[r2SCAN] (001) monoclinic Ru2 S3 Se1 surface (P21, #4), outermost layer SeS, subsurface 2 Ru, from the bulk band edges: surface electron affinity = 4.60 eV